Formula	Symmetry	Functional	Result
Al1 Cr1 O6 Y2	P2_1/c	r2SCAN+U	4d-projected electron count per Y site in the occupied bands 1.2; band center ε_4d − E_VBM of occupied Y states -3.67 eV; 3p-projected electron count per Al site in the occupied bands 0.6; band center ε_3p − E_VBM of occupied Al states -4.73 eV; 3d-projected electron count per Cr site in the occupied bands 4.1; band center ε_3d − E_VBM of occupied Cr states -2.23 eV
SrGe2	R-3m	DFT-r2SCAN	4s-projected electron count per Ge site in the occupied bands 1.5; occupied Ge 4s band centre relative to EF -8.71 eV; 4p-projected electron count per Ge site in the occupied bands 3.1; occupied Ge 4p band centre relative to EF -2.95 eV
ZnCrTeO6	P-31c	DFT-r2SCAN	3d-projected electron count per Zn site in the occupied bands 9.9; band center ε_3d − E_VBM of occupied Zn states -4.93 eV; 3d-projected electron count per Cr site in the occupied bands 3.9; band center ε_3d − E_VBM of occupied Cr states -3.04 eV; 5s-projected electron count per Te site in the occupied bands 0.7; band center ε_5s − E_VBM of occupied Te states -10.17 eV
K3 La1 P2 S8	P2_1/c	r2SCAN+rVV10	3p-projected electron count per K site in the occupied bands 6.0; band center ε_3p − E_VBM of occupied K states -12.92 eV; 5d-projected electron count per La site in the occupied bands 1.7; 4f-projected electron count per La site in the occupied bands 0.2; band center ε_4f − E_VBM of occupied La states -1.20 eV; 3p-projected electron count per P site in the occupied bands 2.8
K2GeS6O21	P-3	DFT-r2SCAN	3p-projected electron count per K site in the occupied bands 6.0; band center ε_3p − E_VBM of occupied K states -10.23 eV; 4s-projected electron count per Ge site in the occupied bands 0.6; band center ε_4s − E_VBM of occupied Ge states -10.48 eV; 4p-projected electron count per Ge site in the occupied bands 1.1; band center ε_4p − E_VBM of occupied Ge states -7.59 eV
F3 H6 In1 N2	C2/m	r2SCAN+rVV10	1s-projected electron count per H site in the occupied bands 0.4; band center ε_1s − E_VBM of occupied H states -5.34 eV; 2p-projected electron count per F site in the occupied bands 5.7; band center ε_2p − E_VBM of occupied F states -1.77 eV
Cs3Pb2PaO6	P-3m1	DFT-r2SCAN	6d-projected electron count per Pa site in the occupied bands 1.8; band center ε_6d − E_VBM of occupied Pa states -2.60 eV; 5f-projected electron count per Pa site in the occupied bands 1.5; band center ε_5f − E_VBM of occupied Pa states -1.57 eV; 2p-projected electron count per O site in the occupied bands 4.9; band center ε_2p − E_VBM of occupied O states -1.61 eV
HoPd2Si	Pnma	DFT-r2SCAN	5d-projected electron count per Ho site in the occupied bands 2.0; occupied Ho 5d band centre relative to EF -2.97 eV; 4d-projected electron count per Pd site in the occupied bands 9.3; occupied Pd 4d band centre relative to EF -3.79 eV; 3p-projected electron count per Si site in the occupied bands 3.0; occupied Si 3p band centre relative to EF -3.66 eV